First-principles data

With r2SCAN with HSE06 band edges, we obtain for Sc-site Mg (Mg_Sc) in lithium scandate in #141 (in the growth that favours it most) (remark: further charges may be stable) a formation energy with Fermi level at valence band top (charge +1) of 1.48 eV, a formation energy with Fermi level at valence band top (charge 0) of 1.31 eV and a formation energy with Fermi level at valence band top (charge -1) of 2.21 eV.
With r2SCAN, we obtain for Al3Ir2NiScZr2 in #38 an electrons per atom (filled shells, Ir 5d) of 8.0, a band centre from the Fermi level (filled shells, Ir 5d) of -3.10 eV, an electrons per atom (filled shells, Al 3p) of 2.4 and a band centre from the Fermi level (filled shells, Al 3p) of -3.08 eV.
Calculations on Al6Hf2Sc in #191 with r2SCAN yield a formation energy of -0.4 eV/atom.
Calculations on niobium pentaiodide in #2 with vdW-DF-cx yield a formation energy of -0.4 eV/atom. Experiment gives NbI5 (phase not stated) a formation enthalpy of -268.6 kJ/mol (298 K).
With HSE06, we obtain for SSe2Zr (100) in #11 (Se termination above S, from the bulk band edges) a surface ionization energy of 5.7 eV.
With r2SCAN with HSE06 band edges, we obtain for Zn-site Dy (Dy_Zn) in cubic O8Ti3Zn2 (remark: further charges may be stable) a unpaired electrons outside 4f shells (charge +1) of 0.00 and a unpaired electrons outside 4f shells (charge 0) of 1.
With r2SCAN+rVV10, we obtain for C12H20MgN2 in #2 a volume of 9 Å³/atom.
Calculations on Zr2TiGa in P4/mmm with r2SCAN yield a mean Bader basin volume (Zr) of 19.0 Å³, a mean Bader basin volume (Ti) of 15.8 Å³ and a mean Bader basin volume (Ga) of 24.4 Å³.
Calculations on Li2PuSe6Sn3 in #12 with r2SCAN+rVV10 yield a nearest neighbours (Li–Se) of 2.81 Å, a nearest neighbours (Pu–Se) of 2.82 Å and a nearest neighbours (Sn–Se) of 2.91 Å.
Calculations on a Mg monovacancy (V_Mg) in Mg2SeTe in #122 with r2SCAN+rVV10 with HSE06 band edges yield an emission width at 300 K (electron capture at charge -1) of 0.37 eV.
With r2SCAN, we obtain for Ag2AlAu in #129 an interband ε2 (3 eV) of 6.1 and an interband ε2 (5 eV) of 3.4.
With r2SCAN, we obtain for TaAlGe in C2/c a mean interband ε2 from 800 to 2500 nm of 22.
With N12, we obtain for Co4Hf2Si3Ge in Amm2 a density of states within about 0.4 eV of the Fermi level of 0.595 states/eV per atom and an energy of mixing from Co2HfSi2 and Co2HfGe2 in the I4/mmm structure of 0.807 meV/atom.
With PBEsol, we obtain for Mg-site Cd (Cd_Mg) (14-fold site) in AlMg4Sc5 in #123 (1 in 16) a density of states within about 0.4 eV of the Fermi level of 0.957 states/eV per atom.
With r2SCAN, we obtain for CuHf8Pd3 in #123 (remark: metallic, and in good metals electrons carry most of the heat) a bulk over shear modulus of 2.53, a longitudinal sound speed of 4.02 km/s, a transverse sound speed of 2.04 km/s, a mean sound speed of 2.29 km/s, a Debye temperature of 255 K and a minimum lattice thermal conductivity of 0.63 W/(m K).
With r2SCAN+U, we obtain for Li3Ni2PtO6 in C2/m a volume of 9 Å³/atom.
With r2SCAN, we obtain for AsCaCr in #129 a shear modulus of 42 GPa and a Young's modulus of 102 GPa.
Calculations on As4PSe3Y8 in #166 with r2SCAN yield a shear modulus of 56.4 GPa, a Young's modulus of 138 GPa, a Poisson ratio of 0.22, a density of 5.49 g/cm³, a hydrostatic bulk modulus of 83.5 GPa and a universal anisotropy index of 0.63.
Calculations on O-site F (F_O) in ilmenite-type CuO3V in #148 (in the growth that favours it most) with r2SCAN with HSE06 band edges (remark: further charges may be stable) yield a formation energy with Fermi level at valence band top (charge +1) of -0.38 eV.
With r2SCAN, we obtain for CaCdSn in P-62m a wavelength (dip in reflectance) of 420 nm and a reflectance (dip in reflectance) of 55 %.
Calculations on As3Rh4Sb in #6 with r2SCAN yield a permittivity at 633 nm (ε1) of 8.5 and a permittivity at 633 nm (ε2) of 22.
With r2SCAN, we obtain for the (10-10) surface of Mn4Sb3Te in P-6m2 a surface energy of 0.7 J/m2.
Calculations on VRuIrPt in Pmmm with r2SCAN-L yield a volume of 14 Å³/atom.
Calculations on P-site C (C_P) in Cu4P8Si in #88 (site 16f at 0.15 0.48 0.1, in the growth that favours it most) with r2SCAN with HSE06 band edges yield a formation energy with Fermi level in mid gap of 1.53 eV.